Simulation summary

W2Nb4C5Si (P3m1, No. 156) | hybrid DFT (HSE06) | electronic DOS in a window of about ±0.4 eV centered on the Fermi energy: 0.410 states/eV per atom
Ti3Ru3AsP2 (P3, No. 143), spin-orbit: if heavy | DFT (r2SCAN) | α²F-weighted log-average phonon energy from r2SCAN, including any correction for SOC: 14.1 meV | clean-limit London penetration depth (r2SCAN, with any spin-orbit correction): 157 nm | intrinsic coherence length ξ0 (r²SCAN, SOC-corrected where applicable): 2 nm | relative spread of the superconducting gap over the Fermi surface (r2SCAN, with any SOC correction): 25 % | product λ⟨ω²⟩ of EPC constant and mean square phonon frequency in r2SCAN, with any SOC correction: 666 meV²
film of MoO3(100) (Pnma) on Cu2ZnSiTe4(001) (I-42m) | r2SCAN+rVV10 | interface separation energy: 0.52 J/m2 | closest atomic contact across the interface: 1.90 Å | dipole potential step across the interface: 2.45 eV
Sc3RhS6 (R-3, No. 148) | DFT (r2SCAN) | electron Fröhlich coupling constant: 0.743 | e⁻ polaron binding energy: 31 meV | polaron effective mass m*p (electron): 1.1 m₀ | mean energy of the longitudinal polar phonons: 41 meV
K2ScIO6 (Fm-3m, No. 225) | AFQMC on cohesion (against r2SCAN) | cohesive energy correction ΔE_coh from AFQMC: -0.01 eV atom⁻¹
EuTl2 (P63/mmc, No. 194) | DFT (r2SCAN) | phonon free energy at 50 K: 10 meV per atom | phonon free energy at 100 K: -2 meV per atom | phonon free energy at 200 K: -41 meV per atom | phonon free energy at 298 K: -92 meV per atom | phonon free energy at 600 K: -295 meV per atom | phonon free energy at 1000 K: -624 meV per atom
Sr2MgTeO6 (C2/m, No. 12), missing magnesium atom (V_{Mg}) | r2SCAN with HSE06 band edges | (-/2-) level relative to the valence band maximum: 1.30 eV | (-/2-) level's depth below the conduction band minimum: 3.28 eV
IrPSe (Pca21, No. 29), T = 600 K | DFT (r2SCAN) | median free path of the heat carriers: 63 nm | median phonon group velocity (heat-carrying modes): 3.1 km/s | median lifetime of heat-carrying phonons: 20 ps
C8H10N8O4Zn2 (C2/c, No. 15) | r2SCAN+rVV10 | 3d orbital population per Zn atom (occupied states): 9.9 | centre of gravity of the occupied Zn 3d states with respect to the top of the valence band: -5.19 eV | 2p orbital population per C atom (occupied states): 2.2 | centre of gravity of the occupied C 2p states with respect to the top of the valence band: -5.65 eV | 2p orbital population per O atom (occupied states): 4.7 | centre of gravity of the occupied O 2p states with respect to the top of the valence band: -3.53 eV
Co3Ga (P4/mmm), (111) surface | DFT (r2SCAN) | surface energy: 2.02 J/m2
CaBi2O4 (Pnma) | DFT (r2SCAN) | ΔE_hull: 114 meV per atom | cohesive energy: 4.33 eV atom⁻¹ | density: 7.76 g/cm3 | DFT+SOC formation energy: -1.638 eV atom⁻¹
C3H9N3O3 (P-1, No. 2) | r2SCAN+rVV10 | effective mass of electrons at an angle of 24° to the crystallographic b axis: 4.0 m₀ | electron mass 23° off the [101] direction: 6.1 m₀ | electron mass 22° off the [11−1] direction: 9.0 m₀
TiMnIrCu (P42/mmc, No. 131) | DFT (r2SCAN) (remark: doubtful) | magnetic moment per atom: 0.73 Bohr magnetons per atom
FrLi2Bi (Pmmn, No. 59) | r2SCAN+rVV10 | mean Bader atomic volume of francium: 51.4 Å³ | mean Bader atomic volume of lithium: 4.6 Å³ | mean Bader atomic volume of bismuth: 74.6 Å³
ordered HgTe0.8Se0.2 (R3m, No. 160) | r2SCAN+rVV10 | elastic constant C11: 66.7 GPa | elastic constant C12: 35.7 GPa | elastic constant C13: 31.6 GPa | elastic constant C33: 70.4 GPa | elastic constant C44: 11.0 GPa | elastic constant C14: -6.1 GPa
RuPt3 (I4/mmm) | optPBE-vdW | atomic volume: 15.3 Å³/atom